Q: What does DFT (r2SCAN) give for CaBa2B6O12 (R-3) (at 300 kelvin)?
A: The frequency at 50% cumulative lattice thermal conductivity for 100 nm grains is 61 cm-1 and the frequency at 90% cumulative lattice thermal conductivity for 100 nm grains is 150 cm-1.

Q: What does r²SCAN+U give for VB4O7 (Cmcm)?
A: The zz component of the V electric-field-gradient tensor in its principal axis system is 8.37 ×10²¹ V/m², the EFG asymmetry (V) is 0.29, the unsigned quadrupole coupling constant (QCC) of V is 10.5 MHz and the max. NQR freq. (V) is 2.24 MHz.